Computed values

- TaMoIr6 (space group P4/mmm, tetragonal): r2SCAN E above hull 40 meV per atom, E_coh per atom 7.56 eV atom⁻¹, density of states at the Fermi energy 0.48 per eV per atom, bare electronic specific heat coefficient γ 9.04 mJ/(mol K²), crystal density 20.29 g/cm^3, SOC-corrected formation energy -0.513 eV atom⁻¹
- Mg4NiBi (space group Immm, orthorhombic): r2SCAN E above hull 53 meV per atom, E_coh per atom 2.44 eV atom⁻¹, density of states at the Fermi energy 0.41 per eV per atom, bare electronic specific heat coefficient γ 5.82 mJ/(mol K²), crystal density 4.67 g/cm^3, SOC-corrected formation energy -0.129 eV atom⁻¹